Calculated properties

DFT-r2SCAN gives ScPt$_{2}$Sn [Cmcm] a formation energy relative to the convex hull of 34 meV/atom, an energy of cohesion of 5.66 eV per atom, a density of states at the Fermi level of 0.31 per eV per atom, a band value of the electronic specific heat coefficient of 2.92 mJ/(mol K²), a mass per unit volume of 12.37 g/cm3 and a spin-orbit-corrected formation energy per atom of -0.961 eV per atom.

DFT-r2SCAN gives ordered EuCd$_{0.5}$Zn$_{0.5}$ [P4/mmm] a formation energy relative to the convex hull of 2 meV/atom, an energy of cohesion of 2.07 eV per atom, a density of states at the Fermi level of 0.69 per eV per atom, a band value of the electronic specific heat coefficient of 3.24 mJ/(mol K²) and a mass per unit volume of 7.22 g/cm3.

DFT-r2SCAN predicts that orthorhombic Mg2Co5CuB2 [#55] has a formation energy relative to the convex hull of 103 meV/atom, an energy of cohesion of 4.37 eV per atom, a density of states at the Fermi level of 0.43 per eV per atom, a band value of the electronic specific heat coefficient of 10.2 mJ/(mol K²) and a mass per unit volume of 6.64 g/cm3.

r2SCAN+rVV10 gives BaVP [P4/nmm] a formation energy relative to the convex hull of 92 meV/atom, an energy of cohesion of 4.51 eV per atom, a density of states at the Fermi level of 0.17 per eV per atom, a band value of the electronic specific heat coefficient of 1.17 mJ/(mol K²) and a mass per unit volume of 4.55 g/cm3.

DFT-r2SCAN predicts that Ba$_{6}$PdPt$_{2}$Ag [R3] has a formation energy relative to the convex hull of 62 meV/atom, an energy of cohesion of 3.60 eV per atom, a density of states at the Fermi level of 0.65 per eV per atom, a band value of the electronic specific heat coefficient of 15.3 mJ/(mol K²), a mass per unit volume of 5.77 g/cm3 and a spin-orbit-corrected formation energy per atom of -0.511 eV per atom.

DFT-r2SCAN predicts that MgZrPd$_{4}$Zn$_{2}$ [P4/mmm] has a formation energy relative to the convex hull of 25 meV/atom, an energy of cohesion of 4.00 eV per atom, a density of states at the Fermi level of 0.43 per eV per atom, a band value of the electronic specific heat coefficient of 8.16 mJ/(mol K²) and a mass per unit volume of 8.98 g/cm3.

DFT-r2SCAN gives CrRu [Cmmm] a formation energy relative to the convex hull of 136 meV/atom, an energy of cohesion of 4.76 eV per atom, a density of states at the Fermi level of 0.75 per eV per atom, a band value of the electronic specific heat coefficient of 3.52 mJ/(mol K²) and a mass per unit volume of 9.78 g/cm3.

DFT-r2SCAN predicts that Zr$_{3}$Cu [P4/mmm] has a formation energy relative to the convex hull of 25 meV/atom, an energy of cohesion of 5.31 eV per atom, a density of states at the Fermi level of 0.69 per eV per atom, a band value of the electronic specific heat coefficient of 6.56 mJ/(mol K²) and a mass per unit volume of 6.91 g/cm3.